NbW3S4Se4 (space group P-6m2, no. 187), biaxially strained by -1% in the (0001) plane / r2SCAN+D3(BJ) / ε⊥ (normal to the (0001) plane): 0.369 %
ZrPtS3Te (space group P3m1, no. 156), biaxially strained by -1% in the (0001) plane / r2SCAN+D3(BJ) / ε⊥ (normal to the (0001) plane): 0.810 %
WTiSe3Te (space group P3m1, no. 156), biaxially strained by -4.5% in the (0001) plane / rVV10 / ε⊥ (normal to the (0001) plane): 3.065 %
K2CdSnI6 (space group R3), +1% biaxial strain in the (0001) plane / DFT-HSE06 / ε⊥ (normal to the (0001) plane): -1.342 %
CdGaAsS (space group R3m, no. 160), biaxially strained by -2% in the (0001) plane / DFT-r2SCAN / ε⊥ (normal to the (0001) plane): 1.191 %
Ti6HfAl (space group P-6m2, no. 187), biaxially strained by +1% in the (0001) plane / DFT-r2SCAN / ε⊥ (normal to the (0001) plane): -0.652 %